Simulation summary

Q: What does r²SCAN+rVV10 give for PtAuCl4 (P-1)?
A: The energy above hull is 73 meV/atom, the cohesive energy is 2.99 eV/atom, the density is 6.24 g/cm³ and the formation energy with spin-orbit coupling is -0.454 eV/atom.

Q: What does r²SCAN+rVV10 give for Cs6Au2ICl3 (C2/m)?
A: The energy above hull is 72 meV/atom, the cohesive energy is 2.98 eV/atom, the density is 4.36 g/cm³ and the formation energy with spin-orbit coupling is -1.482 eV/atom.

Q: What does DFT (r2SCAN) give for InRhO3 perovskite?
A: The energy above hull is 47 meV/atom, the cohesive energy is 4.60 eV/atom and the density is 8.00 g/cm³.

Q: What does DFT (r2SCAN) give for RbAcPdO3 (C2/m)?
A: The energy above hull is 0.0 meV/atom, the cohesive energy is 4.94 eV/atom, the density is 7.26 g/cm³ and the formation energy with spin-orbit coupling is -2.129 eV/atom.

Task: estimate the r²SCAN+U result for CsCeMo2O8 (P-3m1).
Answer: energy above hull 32 meV/atom and density 3.64 g/cm³

Task: estimate the DFT (r2SCAN) result for HfFeRuSi (F-43m).
Answer: energy above hull 198 meV/atom, cohesive energy 6.04 eV/atom, density 11.07 g/cm³ and formation energy with spin-orbit coupling -0.552 eV/atom

Q: What does r²SCAN+rVV10 give for C8H6F3N5O2 (P-1)?
A: The energy above hull is 286 meV/atom, the cohesive energy is 4.93 eV/atom and the density is 1.79 g/cm³.

Q: What does r²SCAN+rVV10 give for Cs4Ti3S14 (C2/c)?
A: The energy above hull is 0.0 meV/atom, the cohesive energy is 4.12 eV/atom and the density is 3.32 g/cm³.

Task: estimate the DFT (r2SCAN) result for Na4CeSc3Se8 (R-3m).
Answer: energy above hull 25 meV/atom, cohesive energy 4.39 eV/atom and density 4.27 g/cm³

Q: What does DFT (r2SCAN) give for RbLiY2O4 (Cmcm)?
A: The energy above hull is 0.0 meV/atom, the cohesive energy is 5.81 eV/atom and the density is 4.76 g/cm³.

Q: What does r²SCAN+rVV10 give for C16H14NPS2 (Pc)?
A: The energy above hull is 213 meV/atom, the cohesive energy is 4.99 eV/atom and the density is 1.43 g/cm³.

Task: estimate the DFT (r2SCAN) result for Cs2PmTbO4 (P2/m) (remark: 4f levels left out).
Answer: energy above hull 8 meV/atom and density 6.81 g/cm³

Q: What does r²SCAN+U give for Li4FeNbO6 (C2)?
A: The energy above hull is 27 meV/atom and the density is 4.09 g/cm³.

Q: What does DFT (r2SCAN) give for Cs3AcSb2O8 (P-3m1)?
A: The energy above hull is 48 meV/atom, the cohesive energy is 4.43 eV/atom, the density is 5.32 g/cm³ and the formation energy with spin-orbit coupling is -2.038 eV/atom.

Q: What does r²SCAN+rVV10 give for Cs6PbCl8 (R-3)?
A: The energy above hull is 29 meV/atom, the cohesive energy is 3.36 eV/atom, the density is 3.76 g/cm³ and the formation energy with spin-orbit coupling is -2.124 eV/atom.

Task: estimate the r²SCAN+rVV10 result for Ca2Sn2S5 (Cmc2_1).
Answer: energy above hull 108 meV/atom, cohesive energy 4.26 eV/atom, density 3.51 g/cm³ and formation energy with spin-orbit coupling -1.284 eV/atom